crystal	symmetry	case	method	lowest optical phonon at the zone centre (negative if imaginary) [cm⁻¹]
Fe2BiSbO8	Immm	-	r²SCAN	71.91
Tl2SiSe3	P-1	-1.6% isotropic strain within the (001) plane	r²SCAN	25.23
Cr3Si-type Nb3Rh	-	uniaxial strain ε = -0.5% along [110]	HSE06	111.9
inverse perovskite Ti3InN	-	uniaxial strain ε = +1.5% along [001]	LDA	169.5
Ti3SeS5	R3	-	r²SCAN+D3(BJ)	98.93
Cu2HgSnSe2Te2	Fmm2	-	SevenNet-0 (machine-learned potential)	30.95
C2H4N2S2	P21/c	at 3 GPa	rVV10	82.64
Hf3In3Al2	P-62m	-	PBEsol	75.10
CuGaW2O6	R3	+1.6% isotropic strain within the (0001) plane	PBEsol	-193.5
BaSr3Li4Sb4	C2/m	-	PET-OMat-S (machine-learned potential)	58.78
Nb2Cr3Co	R-3m	-	PBEsol	157.1
Ba2MgInZn2Ga4	C222	-1.5% isotropic strain within the (001) plane	PBEsol	54.81